Calculated properties

LaCr3 (space group I4/mmm, tetragonal) | PET-OMat, harmonic, on a structure that the potential relaxed and DFT didn't | MLIP ratio of the top to the bottom of the first phonon gap (1 if gapless) 1 | vibrational zero-point energy calculated with a machine learning force field 36.7 meV/atom | S_vib (298 K, MLIP) 130.8 J/(mol K)